r²SCAN predicts that ScZn4Al in C2/m has a nearest neighbours (Zn–Zn) of 2.50 Å, a nearest neighbours (Zn–Al) of 2.72 Å and a nearest neighbours (Sc–Zn) of 2.87 Å.
r2SCAN+rVV10 predicts that strontium bismuth antimonide (Sr₈Bi₂Sb₃) in #65 has a nearest neighbours (Sr–Sb) of 3.28 Å and a nearest neighbours (Sr–Bi) of 3.34 Å.
r²SCAN predicts that Cs2RuCl2F4 in Fmmm has a nearest neighbours (Ru–F) of 1.89 Å, a nearest neighbours (Ru–Cl) of 2.34 Å and a nearest neighbours (Cs–F) of 3.26 Å.
r²SCAN gives Tl2CuCdF6 in I4/mmm a nearest neighbours (Cu–F) of 1.92 Å, a nearest neighbours (Cd–F) of 2.17 Å and a nearest neighbours (Tl–F) of 2.94 Å.
r²SCAN predicts that Nd2Fe15Al2 in R-3m has a nearest neighbours (Fe–Fe) of 2.47 Å, a nearest neighbours (Al–Al) of 2.59 Å and a nearest neighbours (Nd–Al) of 3.10 Å.
r²SCAN predicts that Tb₃Au₅Zn intermetallic in #63 has a nearest neighbours (Au–Zn) of 2.67 Å and a nearest neighbours (Tb–Au) of 2.92 Å.
r2SCAN+rVV10 gives CsLaSiS₄ in #11 a nearest neighbours (Si–S) of 2.10 Å, a nearest neighbours (La–S) of 2.90 Å and a nearest neighbours (Cs–S) of 3.50 Å.
r²SCAN predicts that PbScO₂F in #99 has a nearest neighbours (Sc–F) of 2.03 Å, a nearest neighbours (Sc–O) of 2.08 Å and a nearest neighbours (Pb–O) of 2.42 Å.
r2SCAN+rVV10 gives ZnSnGe₂Cl₈ in #2 a nearest neighbours (Ge–Cl) of 2.34 Å, a nearest neighbours (Zn–Cl) of 2.34 Å and a nearest neighbours (Sn–Cl) of 2.80 Å.
r²SCAN gives NiSeS in P213 a nearest neighbours (Se–S) of 2.23 Å and a nearest neighbours (Ni–S) of 2.41 Å.
r²SCAN gives NdNiIn intermetallic in #189 a nearest neighbours (Ni–In) of 2.70 Å and a nearest neighbours (Nd–Ni) of 3.00 Å.
r²SCAN gives VPd₄Pt intermetallic in #10 a nearest neighbours (V–Pd) of 2.69 Å and a nearest neighbours (Pd–Pt) of 2.71 Å.